{"formula": "Au₂AgCu₂Zn₂", "sg": "C2/m, no. 12", "xc": "DFT-PBEsol", "cell volume [Å³]": 200.7, "number of atoms in the cell": 14}
{"formula": "Sb₈O₈BrCl₃F₄", "sg": "P1, no. 1", "xc": "r2SCAN+rVV10", "cell volume V (Z = 1) [Å³]": 460.1}
{"formula": "KAlTe₂", "sg": "I-42d, no. 122", "xc": "r2SCAN+rVV10", "unit cell volume [Å³]": 562.7, "number of formula units Z": 4, "volume per atom [Å³]": 35.17}
{"formula": "Cu₂MnAl Heusler alloy", "xc": "DFT-r2SCAN", "unit cell volume (Z = 4) [Å³]": 206.1}
{"formula": "K₂ZnSiO₄", "sg": "I-4, no. 82", "xc": "DFT-r2SCAN", "unit cell volume [Å³]": 230.2, "number of formula units Z": 2}
{"formula": "La2AsN", "sg": "P4/mmm", "xc": "DFT-r2SCAN", "cell volume (4 atoms) [Å³]": 98.69, "volume per atom [Å³]": 24.67}
{"formula": "AlInSb₂", "sg": "P-4m2, no. 115", "xc": "DFT-PBEsol", "unit-cell volume [Å³]": 127.3, "number of atoms in the cell": 4}
{"formula": "AuCuGa₂O₄", "sg": "P-6m2, no. 187", "xc": "r2SCAN+D4", "volume of the unit cell (8 atoms) [Å³]": 91.43}
{"formula": "SrIrNiB₂", "sg": "I-4m2, no. 119", "xc": "r2SCAN+rVV10", "cell volume [Å³]": 147.2, "number of atoms in the cell": 10}
{"formula": "TiTa₃O₈", "sg": "P2/m, no. 10", "xc": "DFT-PBEsol", "unit cell volume (12 atoms) [Å³]": 136.4}
{"formula": "Na₄H₃Cl", "sg": "R-3m, no. 166", "xc": "DFT-r2SCAN", "conventional cell volume (hexagonal axes) [Å³]": 389.5, "number of formula units Z": 3}
{"formula": "TaZrCo4Mo2", "sg": "P-4m2", "xc": "DFT-PBEsol", "unit cell volume [Å³]": 107.3, "number of formula units Z": 1}
{"formula": "Ag₂CuPS₄", "sg": "I-4, no. 82", "xc": "DFT (LDA)", "volume of the conventional unit cell (Z = 2) [Å³]": 301.7}
{"formula": "Y2AgSi", "sg": "Fm-3m", "xc": "PET-OMAD-S (machine-learned potential)", "unit cell volume [Å³]": 348.3, "number of atoms in the cell": 16}
{"formula": "NaPaPuS₄", "sg": "Imma, no. 74", "xc": "r2SCAN+rVV10", "unit cell volume [Å³]": 787.9, "number of atoms in the cell": 28, "volume per atom [Å³]": 28.14}
{"formula": "IrNi₃Si₄", "sg": "Pm, no. 6", "xc": "PET-OMat-S (machine-learned potential)", "unit-cell volume (Z = 1) [Å³]": 102.7}
{"formula": "Mn₅Ga", "sg": "Cmmm, no. 65", "xc": "DFT-PBEsol", "cell volume [Å³]": 133.3, "number of formula units Z": 2, "volume per atom [Å³]": 11.11}
{"formula": "Be5Pd", "sg": "F-43m", "xc": "DFT-PBE", "volume of the conventional unit cell (Z = 4) [Å³]": 214.3}
{"formula": "In6C3TeS2", "sg": "Cm", "xc": "revPBE+D3(BJ)", "volume of the conventional unit cell [Å³]": 528.6, "number of formula units Z": 2}
{"formula": "TaTiWMo", "sg": "P4mm", "xc": "DFT-HSE06", "unit cell volume [Å³]": 64.75, "number of atoms in the cell": 4}
{"formula": "PbThN", "sg": "P4/nmm", "xc": "DFT-HSE06", "cell volume V [Å³]": 142.3, "number of formula units Z": 2, "volume per atom [Å³]": 23.72}
{"formula": "Mo2TiSe6", "sg": "P-31m", "xc": "SCAN+rVV10", "unit cell volume [Å³]": 188.4, "number of atoms in the cell": 9}
{"formula": "InAl3P4", "sg": "P-43m", "xc": "DFT-r2SCAN", "conventional cell volume [Å³]": 173.8, "number of formula units Z": 1}
{"formula": "Ti₆Ga₂H", "sg": "P-3m1, no. 164", "xc": "DFT-r2SCAN", "unit cell volume [Å³]": 130.4, "number of formula units Z": 1}